Computed values

r2SCAN run on monoclinic Np2FrF8 [C2/m] finished: net moment = 7.00 μB per formula unit
r2SCAN run on rhombohedral Ni2LiTeO6 [R3] finished: net moment = 0.00 μB per formula unit
PBE run on FeVO4 [Cmmm] (remark: other calculations of this phase find no net moment) finished: net moment = 1.55 μB per formula unit
r2SCAN run on KCuZnTe2 [Pnma] finished: net moment = 0.00 μB per formula unit
r2SCAN+rVV10 run on K3Nb4W18Bi4 [P4/mmm] finished: net moment = 0.00 μB per formula unit
HSE06 run on monoclinic Ga2SiO5 [C2/m] finished: net moment = 0.00 μB per formula unit
r2SCAN+U run on delafossite copper(I) aluminate [R-3m] finished: net moment = 0.00 μB per formula unit
PBEsol run on tetragonal GdKTe4 [P4/nbm] (remark: other calculations of this phase find no net moment) finished: net moment = 6.94 μB per formula unit
HSE06 run on tetragonal Ga2CuAsSe2 [I-4m2] finished: net moment = 0.00 μB per formula unit
r2SCAN+rVV10 run on tetragonal Ba2SiAs4 [I-42d] finished: net moment = 0.00 μB per formula unit
OFR2 run on monoclinic FeC2N2Se2 [C2/m] (remark: not the ground state) finished: net moment = 4.00 μB per formula unit
PBEsol run on trigonal TiGeSi2C2Sn2 [P3m1] (remark: another spin order may be lower) finished: net moment = 2.32 μB per formula unit
PBEsol run on Mg2IrO4 [P2/m] finished: net moment = 0.24 μB per formula unit
r2SCAN run on rhombohedral TlMg3Y4 [R-3m] finished: net moment = 0.00 μB per formula unit
r2SCAN run on weberite-type TaSm3O7 [C2221] (remark: 4f moments left out) finished: net moment = 0.00 μB per formula unit
PBEsol run on trigonal Cu7Ti5 [P-3m1] (remark: another spin order may be lower) finished: net moment = 1.50 μB per formula unit